Compound	Space group	Theory	Cell volume (14 atoms) [Å³]	Volume per atom [Å³]
W3Al4	No. 139	PET-MAD-S 1.6 (machine-learned potential)	213.4	15.24